First-principles data

LaTaN2O (space group P3221)
functional: MACE-MPA-0 (machine-learned potential)
cell volume per atom: 13 A^3/atom